Simulation summary

When H6 Pt1 Sr2 (#64) is calculated with DFT (r2SCAN), the number of 5d electrons per platinum atom in filled states is 9.1, the occupied Pt 5d band center relative to the valence band maximum is -3.19 eV, the number of 1s electrons per hydrogen atom in filled states is 1.4 and the occupied H 1s band center relative to the valence band maximum is -3.47 eV.